Q: What does r²SCAN give for the (20-21) surface of delta-AuSn in P63/mmc?
A: The E_vac − EF is 4.4 eV.

Task: estimate the r²SCAN result for a (101) slab of tetragonal Ca-Rh-Sn compound CaRh2Sn2 in P4/nmm (2 Ca termination above RhSn).
Answer: E_vac − EF 2.7 eV